First-principles data

formula & space group & system & method & band gap by G0W0 from r2SCAN with spin-orbit coupling [eV] & splitting of the conduction edge between the spins by G0W0 from r2SCAN with spin-orbit coupling [eV] & margin from the conduction edge up to the lowest empty d level by G0W0 from r2SCAN with spin-orbit coupling [eV] \\
\hline
MgFeCrO4 & Imma & start: r²SCAN & spin-polarised G0W0@r2SCAN (with r2SCAN+U's spin-orbit coupling added) & 2.21 & 1.78 & 0.00 \\